First-principles data

r2SCAN+rVV10 shifted to the HSE06 gap predicts that BaCuGdS2Se (Cmcm, #63) has a refractive index in the long-wavelength limit of 2.48, an ε_inf of 6.13, a RI at 589 nm of 2.65, a Δn (long-wavelength limit) of 0.089, a 589 nm birefringence of 0.111 and a direct absorption onset at α = 1 μm⁻¹ of 2.60 eV. r²SCAN gives ordered VW0.5Mo1.5 (Cmmm, #65) a Fermi-level DOS projected onto V 3d orbitals (per eV per V atom) of 0.51, a Fermi-level DOS projected onto W 5d orbitals (per eV per W atom) of 0.26 and a Fermi-level DOS projected onto Mo 4d orbitals (per eV per Mo atom) of 0.33. r2SCAN + SOC predicts that holes in FeSbS (P21/c) (remark: The undoped crystal's own electrons and holes change the coefficient by 10 μV/K or more up to 10¹⁸ per cm³ at 600 K and up to 10²⁰ at 900 K, and the second set's often at heavier doping and lower temperature too. Those values, of which some even have their sign reversed, hang on the gap, and on giving electrons and holes the same relaxation time. r2SCAN usually makes a gap too narrow) has a Seebeck coefficient at 900 K and a carrier concentration of 1e+18 cm⁻³ of -108 uV/K, a Seebeck coefficient at 900 K and a carrier concentration of 1e+19 cm⁻³ of 86 uV/K, a Seebeck coefficient at 900 K and a carrier concentration of 1e+20 cm⁻³ of 423 uV/K and a Seebeck coefficient at 900 K and a carrier concentration of 1e+21 cm⁻³ of 255 uV/K. r2SCAN + SOC gives Ba2Ca2OP2 (I4/mmm, #139) (remark: The undoped crystal's own electrons and holes change the coefficient by 10 μV/K or more up to 10¹⁸ per cm³ at 900 K, and the second set's often at heavier doping and lower temperature too. Those values hang on the gap, and on giving electrons and holes the same relaxation time. r2SCAN usually makes a gap too narrow. HSE06 gives these bands a gap of 1.09 eV) a relaxation-time-normalized electrical conductivity of the undoped crystal parallel to the a axis at 600 K of 0.0033 ×10¹⁸ per Ω m s, a relaxation-time-normalized electrical conductivity of the undoped crystal parallel to the a axis at 900 K of 0.072 ×10¹⁸ per Ω m s, a relaxation-time-normalized electrical conductivity of the undoped crystal parallel to the c axis at 600 K of 0.00053 ×10¹⁸ per Ω m s and a relaxation-time-normalized electrical conductivity of the undoped crystal parallel to the c axis at 900 K of 0.011 ×10¹⁸ per Ω m s. r2SCAN shifted to the HSE06 gap gives SrMgSi2P4 (I-4) a refractive index perpendicular to the c axis at 589 nm of 3.56 and a refractive index nc at 589 nm of 3.29. r²SCAN gives AgCuIn10S16 (P-4m2, #115) a B0 of 74 GPa. r2SCAN+U gives BaMnMoO6 (P312, #149) an effective density of states in the valence band at 300 K of 1.2e+20 cm⁻³, a splitting between the top valence band and the next same-spin band of 0.29 eV and a splitting between the highest spin-up and highest spin-down valence states of 0.17 eV. SevenNet-l3i5 (machine-learned potential) predicts that CuHfNbTi (P4mm, #99) (remark: doubtful: it relaxed to a cell whose proportions differ from the given one's by over 8%) has a lowest Γ-point phonon frequency excluding acoustic modes (imaginary reported as negative) of 83.99 1/cm. r²SCAN predicts that lutetium orthoborate (Pmmn, #59) (remark: without LO-TO splitting) has a highest optical phonon frequency at Γ of 1470 1/cm. r²SCAN predicts that CuRh6Zn5 (Immm, #71) has a formation enthalpy of -0.33 eV atom⁻¹. HSE06+D3 gives B1 sodium fluoride a Γ-point TO mode frequency of 274 1/cm. As measured, NaF (Fm-3m) has a zone-centre TO phonon of 239 cm⁻¹ (rock-salt, neutron scattering). r²SCAN gives the Ca9O2Sn3(0001) surface (P-3m1, #164) an adsorption energy of intact NH3 (r²SCAN) of -1.03 eV. r2SCAN+rVV10 predicts that S4Se2TiW2 (P3m1, #156) has a Drude plasma frequency of 0.58 eV, a vF,rms of 1.87 ×10⁵ m/s, a ρ0 × λ of 306 ×10⁻¹⁶ Ω m², a minimum unscreened plasma frequency of 0.31 eV, an ωp,max of 0.67 eV and a ρ × λ (best axis) of 226 ×10⁻¹⁶ Ω m². r²SCAN gives O6Pt2Rb2Zn (C2/m, #12) a Vzz(Rb) of -11.4 ×10²¹ V/m², an asymmetry parameter η of the Rb EFG tensor of 0.05, an absolute value of the nuclear quadrupole coupling constant of rubidium of 36.9 MHz, a highest-frequency Rb NQR line of 18.5 MHz, a Vzz(Zn) of 5.11 ×10²¹ V/m² and an asymmetry parameter η of the Zn EFG tensor of 0.10. r2SCAN+U predicts that Li4Cu3MnO8 (R-3m) has an absolute value of the nuclear quadrupole coupling constant of manganese of 1.04 MHz and a highest-frequency Mn NQR line of 0.313 MHz. r²SCAN gives Sb3SnZr2 (P-4m2, #115) a 11 component of the elastic stiffness tensor in Voigt notation of 151 GPa, a 12 component of the elastic stiffness tensor in Voigt notation of 77.5 GPa, a 13 component of the elastic stiffness tensor in Voigt notation of 44.4 GPa, a 33 component of the elastic stiffness tensor in Voigt notation of 187 GPa, a 44 component of the elastic stiffness tensor in Voigt notation of 25.2 GPa and a 66 component of the elastic stiffness tensor in Voigt notation of 88.4 GPa. r²SCAN predicts that Ag3Sr2Zn5 (Ibam, #72) has an interband part of Im ε(ω) at a photon energy of 0.5 eV of 113, an interband part of Im ε(ω) at a photon energy of 0.75 eV of 63, an interband part of Im ε(ω) at a photon energy of 1 eV of 42, an interband part of Im ε(ω) at a photon energy of 1.25 eV of 31, an interband part of Im ε(ω) at a photon energy of 1.5 eV of 22 and an interband part of Im ε(ω) at a photon energy of 2 eV of 11. r2SCAN+rVV10 gives C8H14CdO12 (P-1, #2) a shortest H–O bond length of 0.98 Å, a shortest H–C bond length of 1.09 Å, a shortest C–O bond length of 1.24 Å and a shortest Cd–O bond length of 2.24 Å. DD-r2SCANH with spin-orbit coupling gives Cu2ZnSiSe2S2 (C2) a calculated band gap Eg of 2.14 eV. G0W0+BSE gives Mg2Ti2Ir2InAl (P-4m2) (+1% biaxial strain in the (001) plane) a median of the optical transition energies of 2.635 eV. r2SCAN+rVV10 predicts that Ga2PoSe4 (I4/m, #87) has an energy offset between the first and second valence bands of 1.00 eV. r2SCAN+U predicts that CrO6PuSr2 (P-1, #2) has an absolute value of the spin moment μS at the Cr site (SOC included) of 2.40 μ_B and an absolute value of the spin moment μS at the Pu site (SOC included) of 2.60 μ_B. HSE gives Mg vacancy in Mg2Mo3O8 (P63mc) (site 2b at 1/3 2/3 0) a double acceptor level (2−/−) above Ev of 1.39 eV and a double acceptor level (2−/−) below Ec of 1.59 eV. HSE gives O on N's site next to a vacancy of N in β-Si3N4 (P63/m) a spin magnetic moment in the +2 charge state of 0 μ_B, a spin magnetic moment in the 0 charge state of 0 μ_B and a spin magnetic moment in the -1 charge state of 1 μ_B.